DFT results

1. Li2MgMnF6 (R3): DFT (PBE) net magnetization 0.00 μ_B/atom
2. Ra$_2$TeF$_2$ (P$\bar{3}$m1): r2SCANh net magnetization 0.00 μ_B/atom
3. Be$_3$B$_2$N$_4$ (P6$_3$/mmc): r2SCAN meta-GGA net magnetization 0.00 μ_B/atom
4. Bi2Ti2Po2S3 (P-6m2): rev-vdW-DF2 net magnetization 0.00 μ_B/atom
5. ZnHfF$_6$ (P4$_2$/m): r2SCAN meta-GGA net magnetization 0.00 μ_B/atom
6. Li$_6$TmIr$_2$ (P$\bar{3}$m1): DFT (PBE) (remark: 4f moments left out) net magnetization 0.00 μ_B/atom
7. CeB$_{12}$ (Fm$\bar{3}$m): r2SCAN meta-GGA net magnetization 0.00 μ_B/atom
8. LuNi2Sn (Fm-3m), on the lattice of LuPd2Sn: DFT (PBEsol) net magnetization 0.00 μ_B/atom
9. Rb2SnTa2O7 (Fmm2): r2SCAN meta-GGA net magnetization 0.00 μ_B/atom
10. CsKAuP (Ama2): r2SCAN meta-GGA net magnetization 0.00 μ_B/atom
11. Tl3TmTe6 (Cm): r2SCAN+rVV10 (remark: 4f moments left out) net magnetization 0.00 μ_B/atom
12. KPtCrF$_6$ (F$\bar{4}$3m): r2SCAN+U net magnetization 0.56 μ_B/atom